[the Bethe-Salpeter equation for an X-ray absorption spectrum (on r2SCAN's bands)] PHF4 (space group #63): cross-section at the first peak of the P K edge by the Bethe-Salpeter equation = 0.59 Mb